We ran PBEsol on α-AlF3 in R-3c (+1.5% biaxial strain in the (0001) plane) and found that its softest optical mode frequency at q = 0 (negative if unstable) is 71.88 cm^-1, its directionally averaged lattice thermal conductivity κL at 300 K is 16.23 W/(m K), its 300 K lattice thermal conductivity (LTC) transverse to the c axis is 15.24 W/(m K), its phonon thermal conductivity along the c-axis at 300 K is 18.21 W/(m K) and its mean κ_lat of the monoisotopic crystal at T = 300 K is 16.23 W/(m K). In the lab, AlF3 (phase not stated) shows a thermal conductivity of 0.31 W/(m K) (cross-plane, 0.194-0.544 um film on sapphire).